First-principles data

[MACE-MPA-0 (machine-learned potential)] Sc3P2Bi [P6_3/mmc]: unit-cell volume = 254.3 Å³, number of formula units Z = 2, volume per atom = 21.19 Å³
[MACE-MPA-0 (machine-learned potential)] V5Mo [P2/m]: unit-cell volume (6 atoms) = 82.50 Å³, volume per atom = 13.75 Å³
[r2SCAN+rVV10] BaCeCuSe2S [Cmcm]: conventional cell volume (Z = 4) = 619.0 Å³
[B3LYP] Bi2MnTe4 [R-3m] (remark: it relaxed far from the starting structure): cell volume V (hexagonal axes, 21 atoms) = 933.0 Å³, volume per atom = 44.43 Å³
[GGA-PBEsol] Ru6Al5Pb [Cmmm]: cell volume V (24 atoms) = 335.5 Å³
[GGA-PBE] AgInTe2 [Fdd2]: conventional cell volume (Z = 8) = 1121 Å³
[HISS] LiNb3O8 (lithium triniobate) [C2/c]: cell volume V (48 atoms) = 542.0 Å³
[WC] VO (vanadium(II) oxide) [Pm-3m]: unit-cell volume (6 atoms) = 58.44 Å³
[PET-OMat-S (machine-learned potential)] Y3Si [R-3m]: unit-cell volume (hexagonal axes) = 351.1 Å³, number of atoms in the cell = 12
[r²SCAN] SrAg2Se2 [P-3m1]: conventional cell volume = 124.3 Å³, number of atoms in the cell = 5
[PET-MAD-S 1.6 (machine-learned potential)] KYF4 [R-3m]: unit cell volume (hexagonal axes) = 285.4 Å³, number of formula units Z = 3
[rVV10] α-germanium(II) sulfide: volume of the conventional unit cell (8 atoms) = 177.3 Å³